Calculated properties

According to r²SCAN+rVV10, SnTl₂TeSe₅ (Cmc2₁, #36) has a cohesive energy of 3.01 eV/atom, a density of 6.69 g/cm³ and a formation energy with spin-orbit coupling of -0.290 eV/atom.
According to AFQMC, aluminum monoxycarbide (I-42d, #122) has a cohesive energy of 5.793 eV/atom.
At the r²SCAN+rVV10 level, Nb₃SI₃Br₄ (P3m1, #156) shows a cohesive energy of 4.07 eV/atom, a density of 5.47 g/cm³ and a formation energy with spin-orbit coupling of -1.000 eV/atom.
According to r2SCAN, Cd₂PuLaAs₂O₂ (P4mm, #99) has a cohesive energy of 4.46 eV/atom, a density of 8.07 g/cm³ and a formation energy with spin-orbit coupling of -1.854 eV/atom.
According to r2SCAN, zinc tetraphosphide (P2₁/c, #14) has a cohesive energy of 3.15 eV/atom and a density of 3.42 g/cm³.
According to r2SCAN, PuMgCuSe₃ (P2₁/m, #11) has a cohesive energy of 4.07 eV/atom, a density of 7.09 g/cm³ and a formation energy with spin-orbit coupling of -1.310 eV/atom.
According to r²SCAN+rVV10, NpO₅Se (P2₁/m, #11) has a cohesive energy of 5.19 eV/atom, a density of 6.43 g/cm³ and a formation energy with spin-orbit coupling of -2.080 eV/atom.
According to AFQMC, strontium zinc oxide (R-3m, #166) has a cohesive energy of 4.300 eV/atom.